Computed values

## monoclinic arsenic nitride (AsN) [#12]
r2SCAN+rVV10 results
mean Bader basin volume (As): 27.7 Å³
mean Bader basin volume (N): 18.5 Å³

## hexagonal IrSc3Te2Y3 [#189]
r2SCAN meta-GGA results
mean Bader basin volume (Y): 19.1 Å³
mean Bader basin volume (Sc): 14.7 Å³
mean Bader basin volume (Ir): 42.0 Å³
mean Bader basin volume (Te): 39.0 Å³

## orthorhombic Eu3O7Os [#63]
r2SCAN meta-GGA results
mean Bader basin volume (Eu): 15.2 Å³
mean Bader basin volume (Os): 10.5 Å³
mean Bader basin volume (O): 13.1 Å³

## tetragonal CuIn4Rh3 [#139]
r2SCAN meta-GGA results
mean Bader basin volume (Rh): 18.4 Å³
mean Bader basin volume (Cu): 14.0 Å³
mean Bader basin volume (In): 15.8 Å³

## triclinic C14H8N4S6 [#2]
r2SCAN+rVV10 results
mean Bader basin volume (C): 9.4 Å³
mean Bader basin volume (H): 6.0 Å³
mean Bader basin volume (N): 22.2 Å³
mean Bader basin volume (S): 23.2 Å³

## orthorhombic As3Ba3Pd2 [#63]
r2SCAN+rVV10 results
mean Bader basin volume (Ba): 27.1 Å³
mean Bader basin volume (Pd): 24.0 Å³
mean Bader basin volume (As): 29.1 Å³

## La2NiFeO6 [C2/m]
r2SCAN+U results
mean Bader basin volume (La): 17.3 Å³
mean Bader basin volume (Ni): 7.7 Å³
mean Bader basin volume (Fe): 6.8 Å³
mean Bader basin volume (O): 11.5 Å³

## hexagonal GaHf2N [#194]
r2SCAN meta-GGA results
mean Bader basin volume (Hf): 13.8 Å³
mean Bader basin volume (Ga): 22.0 Å³
mean Bader basin volume (N): 11.8 Å³

## tetragonal MgScY [#107]
r2SCAN meta-GGA results
mean Bader basin volume (Y): 24.7 Å³
mean Bader basin volume (Sc): 23.9 Å³
mean Bader basin volume (Mg): 29.8 Å³

## cubic europium(II) fluoride
r2SCAN meta-GGA results
mean Bader basin volume (Eu): 18.3 Å³
mean Bader basin volume (F): 15.3 Å³

## trigonal Al3Ni2Pt [#164]
r2SCAN meta-GGA results
mean Bader basin volume (Ni): 16.5 Å³
mean Bader basin volume (Pt): 26.6 Å³
mean Bader basin volume (Al): 5.5 Å³

## orthorhombic Br5Cs2LiPb [#36]
r2SCAN+rVV10 results
mean Bader basin volume (Cs): 38.4 Å³
mean Bader basin volume (Li): 4.2 Å³
mean Bader basin volume (Pb): 25.6 Å³
mean Bader basin volume (Br): 44.0 Å³